Calculated properties

Crystal  Space group  System  Functional  Remark  Energy of defect formation with the Fermi level at the gap centre [eV]
tetragonal MgAg₂GeS₄  I4̄  Ni substitutional on Mg (NiMg), under the most favorable growth conditions for the defect  r2SCAN with HSE06 band edges  further charges may be stable  0.18
AgCuGa2Te2Se2  C2  Cu vacancy, in the growth that favours it most  r2SCAN+rVV10 with HSE06 band edges  -  -0.21
orthorhombic BaCl₂·H₂O  Pnma  S substitutional on Cl (SCl), 4c position, (x, y, z) = (0.38, 0.25, 0.83), growth chemical potentials minimizing the defect's E_form  r2SCAN with HSE06 band edges  further charges may be stable  2.53
cubic RhZrSb  F4̄3m  Ge substitutional on Sb (GeSb), under the most favorable growth conditions for the defect  r2SCAN with HSE06 band edges  -  0.12
CaFe2O4-type La₂BaO₄  -  interstitial H (Hᵢ), under the most favorable growth conditions for the defect  r2SCAN with HSE06 band edges  further charges may be stable  0.32
perovskite GaYO₃  -  Cr substitutional on Ga (CrGa), under the most favorable growth conditions for the defect  r2SCAN with HSE06 band edges  Its formation energy is below zero at every Fermi level, so either the crystal takes up this defect in bulk, or a competing phase that would limit it isn't listed  -0.18
triclinic C₂₀H₁₀BF₂N₃S₄  P1̄  Cl substitutional on F (ClF), 2i site at (0.09, 0.82, 0.14), in equilibrium with the host's decomposition products  r2SCAN+rVV10 with HSE06 band edges  -  1.08
monoclinic Nd(SO₄)(OH) (neodymium hydroxysulfate)  P2₁/c  Nd vacancy (VNd), under the most favorable growth conditions for the defect  r2SCAN with HSE06 band edges  -  1.36
Sr2HfO4  I41/acd  O vacancy, site 16d at 0 0.25 0.29, in the growth that favours it most  r2SCAN with HSE06 band edges  further charges may be stable; The perfect crystal gains by a distortion that a defect or a carrier set off in another calculation, so it is probably unstable at 0 K, and these numbers are for the undistorted form  -1.28
tetragonal PdRb₃H₅  P4/mbm  Na substitutional on Rb (NaRb), 4h site at (0.18, 0.68, 0.5), in equilibrium with the host's decomposition products  r2SCAN with HSE06 band edges  -  0.28
tetragonal AgK₅O₂S  P4/mmm  S vacancy (VS), under the most favorable growth conditions for the defect  r2SCAN+rVV10 with HSE06 band edges  further charges may be stable  0.81
ilmenite-type lithium niobate  -  O self-interstitial (Oᵢ), under the most favorable growth conditions for the defect  r2SCAN with HSE06 band edges  -  2.24